Calculated properties

At the GGA-PBE level, Al$_{3}$AsNP in P3m1, #156 shows a cell volume V of 215.5 Å³ and a number of formula units Z of 2.

According to AM05, BaS$_{5}$Sr$_{4}$ in I4/mmm, #139 has a cell volume V of 560.9 Å³, a number of formula units Z of 2 and a volume per atom of 28.05 Å³.